DFT results

At the r2SCAN meta-GGA level, monoclinic Ru₂Y₂CP₂ (#12) shows a bulk modulus of 137 GPa.

At the r2SCAN meta-GGA level, tetragonal Mn₂CaSi₂ (#139) shows a formation energy of -0.49 eV per atom.

According to r²SCAN+rVV10, cubic SrTiO₃(100) on a tetragonal Cu₂CdGeSe₄(001) substrate has a work of separation of 0.85 J/m², a shortest distance across of 1.92 Å and an interface dipole of 0.10 eV.

At the r²SCAN with spin–orbit coupling level, hole carriers in monoclinic TaBiBa₂O₆ shows a Seebeck coefficient at 900 K (doping 1e+18 per cm³) of 660 μV/K, a Seebeck coefficient at 900 K (doping 1e+19 per cm³) of 463 μV/K, a Seebeck coefficient at 900 K (doping 1e+20 per cm³) of 271 μV/K and a Seebeck coefficient at 900 K (doping 1e+21 per cm³) of 115 μV/K.

According to PET-MAD-S 1.6 (machine-learned potential), rhombohedral ZnTa₂C (#166) (remark: without LO-TO splitting) has a highest zone-center phonon frequency of 670 cm⁻¹.

At the r²SCAN+U level, trigonal RuPaCrO₆ (#163) shows an energy above hull of 213 meV/atom, a density of 7.70 g/cm³ and a formation energy with spin-orbit coupling of -2.434 eV/atom.

According to r2SCAN meta-GGA, Ca3Si4P6 (P21/m) has a computed least direct gap of 0.71 eV.

According to r²SCAN with HSE06 band edges, the point defect N_O in perovskite RhLaO₃ (crystallographic site 8d, x/a = 0.2, y/b = 0.55, z/c = 0.7) has a unpaired electrons (charge 0) of 1 and a unpaired electrons (charge -1) of 0.00.

According to r²SCAN+D3(BJ), tetragonal Al₂MgSe₄ (#121) ((001) plane strained biaxially by +1.5%) has a lowest optical phonon at the zone centre (negative if imaginary) of 95.55 cm⁻¹, a mean electronic relative permittivity of 5.019, a long-wavelength refractive index (mean over directions) of 2.240 and a birefringence (extraordinary less ordinary index) of -0.080.

According to HSE06 without dispersion (on r²SCAN+rVV10's structures), triclinic Na₂Mg(SO₃)₂·2H₂O (#2) (scheme: MBD-FI, parts: layers) has an exfoliation energy in HSE06 without a dispersion term of 18.7 meV/Å².

According to r2SCAN meta-GGA, orthorhombic Pt₃SrGe (#63) has a mean Bader basin volume (Sr) of 16.8 Å³, a mean Bader basin volume (Pt) of 22.0 Å³ and a mean Bader basin volume (Ge) of 14.0 Å³.

At the r²SCAN+U level, monoclinic PtCuAg₂O₄ (#10) shows an electrons per atom (filled shells, Ag 4d) of 9.8, a band centre from the valence band top (filled shells, Ag 4d) of -3.49 eV, an electrons per atom (filled shells, Cu 3d) of 9.2, a band centre from the valence band top (filled shells, Cu 3d) of -4.01 eV, an electrons per atom (filled shells, Pt 5d) of 7.6 and a band centre from the valence band top (filled shells, Pt 5d) of -4.38 eV.